Computed values

We ran r2SCAN on Rh2O3(II)-type In2O3 and found that its density is 7.47 g/cm3, its signed distance to the hull of all other phases (positive above) is 39 meV atom⁻¹ and its cohesive energy per atom is 4.48 eV atom⁻¹. Experiment gives In2O3 (Ia-3) a cohesive energy of 4.46 eV per atom (heats of formation). Experiment gives In2O3 (bcc, Ia-3) a density of 7.18 g/cm³. When ordered Hf0.5Ti0.5B2 [P6/mmm, hexagonal] (spin-orbit: if heavy) is calculated with the Boltzmann equation for a metal (on r2SCAN's electron-phonon coupling, with PBEsol's spin-orbit correction), the resistivity due to phonon scattering at 300 K, calculated with the r2SCAN functional and any correction for spin-orbit interaction is 6.28 μΩ cm, the minimum over directions of the phonon-limited resistivity ρ at 300 K (r2SCAN, with SOC correction if any) is 5.65 μΩ cm, the r2SCAN electrical resistivity anisotropy ratio (max/min, including any SOC correction) is 1.44, the r2SCAN electron mean free path at 300 K, including any spin-orbit correction is 39.1 nm, the Drude transport lifetime τtr at T = 300 K is 47.2 fs and the line resistivity at 8 nm linewidth and 300 K (square cross-section, r2SCAN with any spin-orbit coupling correction) is 26.9 μΩ cm. We ran r2SCAN on zirconium niobium aluminum boride (ZrNb2AlB8) [P6/mmm, hexagonal] and found that its B–B nearest-neighbor distance is 1.77 Å, its shortest Al–B distance is 2.40 Å, its shortest Nb–B distance is 2.43 Å and its shortest Zr–B distance is 2.53 Å. We ran r2SCAN shifted to the HSE06 gap on LaBi7Ti6O24 [P1] and found that its n∞ is 2.34, its high-frequency dielectric constant is 5.49, its n at 589 nm is 2.42, its long-wavelength birefringence is 0.050, its birefringence Δn at 589 nm is 0.059 and its Abbe number is 24. When Sc3Zr [Imm2] is calculated with r2SCAN, the intraband plasma frequency is 2.48 eV, the RMS Fermi velocity is 2.30 ×10⁵ m/s, the product of resistivity and mean free path is 20.2 ×10⁻¹⁶ Ω m², the plasma frequency along the direction where it is lowest is 2.07 eV, the maximum plasma energy ħω_p is 2.76 eV and the ρλ product along the best axis is 17.9 ×10⁻¹⁶ Ω m². When Sr2Pd3Ga4Al [P-4m2] is calculated with r2SCAN, the ε1 at 633 nm is -11 and the imaginary part of the dielectric constant at a wavelength of 633 nm is 10. We ran r2SCAN on the (Ga_Sn–V_O) defect complex in α-SnO [P4/nmm, tetragonal] and found that its (+/−) CTL above the VBM is 0.31 eV. When La2Co2AlC [Immm] is calculated with r2SCAN+SOC, the m_orb(Co) for M ∥ b is 0.040 μ_B. We ran r2SCAN+rVV10 with HSE06 band edges on a film of Cmcm YGe(010) on Cmce Ba5Sb4(100) (remark: this method failed a lab check: a barrier's change between two metals on one substrate) and found that its n-type Schottky barrier height is 0.359 eV and its p-type Schottky barrier height is 0.355 eV. When Si_Ga in ordered Ga0.875Al0.125Sb [F-43m, cubic] (Wyckoff site 4a, (x, y, z) = (0, 0, 0), atomic chemical potentials minimizing the defect formation energy) is calculated with r2SCAN+rVV10 with HSE06 band edges, the midgap formation energy is 0.80 eV. We ran r2SCAN on sodium silver selenide (NaAgSe) [Pnma, orthorhombic] and found that its energy above the hull (EAH) is 0.0 meV atom⁻¹, its cohesive energy per atom is 2.91 eV atom⁻¹ and its density is 5.45 g/cm3. When rubidium barium bismuth antimonide (Rb2Ba2BiSb) [P-4m2, tetragonal] (constrained to the K2Ba2BiSb lattice) is calculated with HSE06, the avg. NN distance rNN is 3.591 Å and the avg. NN distance at the Rb site (4 neighbors) is 3.597 Å. We ran PBEsol on lanthanum yttrium oxide (La2YO3) [P-3m1, trigonal] ((0001) biaxial strain, ε = -1.2%) and found that its density of states N(E) averaged over approximately EF ± 0.2 eV is 0.460 states/eV per atom, its E_strained − E_unstrained is 2.617 meV atom⁻¹ and its average of the two in-plane principal stresses (tension taken as positive) is -2.255 GPa. When intermetallic Sc6Pd5Zn [Cmmm, orthorhombic] is calculated with r2SCAN, the unscreened Drude plasma energy is 5.32 eV, the minimum unscreened plasma energy over polarizations is 5.10 eV, the lowest plasmon energy is 11.28 eV, the localised surface plasmon Q factor (−ε1/ε2) for 633 nm light is 0.76, the absorptance averaged over the solar spectrum in the opaque limit is 38 % and the VLT (10 nm film) is 57 %. We ran r2SCAN on the (151) surface of Mn2RhPd2 [Cmmm] and found that its E_surf is 1.69 J/m2. We ran r2SCAN on zirconium zinc arsenide (Zr5ZnAs3) [P63/mcm, hexagonal] and found that its absorptive part of the interband relative permittivity at 0.5 eV is 68, its absorptive part of the interband relative permittivity at 0.75 eV is 50, its absorptive part of the interband relative permittivity at 1 eV is 38, its absorptive part of the interband relative permittivity at 1.25 eV is 38, its absorptive part of the interband relative permittivity at 1.5 eV is 27 and its absorptive part of the interband relative permittivity at 2 eV is 22. When barium palladium oxide (Ba4PdO6) [R-3c, rhombohedral] (300 K) is calculated with r2SCAN, the third-order force as a percentage of the second-order force for classical thermal displacements is 17, the percent 4-phonon contribution to τ⁻¹ of heat-carrying phonons is 5 and the coherence contribution to lattice thermal conductivity in percent is 11. When Fe2In3 [P-3m1] is calculated with PBEsol+SOC, the density of states N(E) averaged over approximately EF ± 0.2 eV is 0.486 states/eV per atom, the largest atomic spin magnetic moment is 2.309 μ_B and the maximum magnitude of the site-projected orbital moment is 0.104 μ_B. When InGa2AlSb4 [Amm2] is calculated with PBEsol, the formation energy per atom is -0.09 eV atom⁻¹. We ran r2SCAN on CeZnAsN [R-3m, rhombohedral] and found that its elastic constant C11 is 172 GPa, its elastic constant C12 is 68.2 GPa, its elastic constant C13 is 52.8 GPa, its elastic constant C33 is 160 GPa, its elastic constant C44 is 42.6 GPa and its elastic constant C14 is 2.8 GPa. When titanium tin tungsten oxide (TiSnWO6) [P21/c, monoclinic] is calculated with r2SCAN, the volume is 12.2 A^3/atom. When zinc iridium tantalum oxide (ZnIrTaO6) [P42nm, tetragonal] is calculated with r2SCAN, the electric field gradient (EFG) Vzz at zinc nuclei is -3.65 ×10²¹ V/m², the EFG asymmetry parameter η at the Zn site is 0.72, the absolute value of eQV_zz/h at the zinc nucleus is 10.8 MHz, the highest Zn NQR frequency is 2.98 MHz and the electric field gradient (EFG) Vzz at tantalum nuclei is 14.7 ×10²¹ V/m². When InGa6As5Sb2 [Imm2, orthorhombic] ((001) biaxial strain, ε = -1%) is calculated with PBEsol, the volume is 24.8 A^3/atom. When calcium magnesium telluride (Ca4MgTe5) [R-3m, rhombohedral] (300 K) is calculated with r2SCAN+rVV10, the median phonon mean free path for heat conduction is 23 nm, the median group velocity of heat-carrying phonons is 1.9 km/s and the median lifetime of heat-carrying phonons is 12 ps.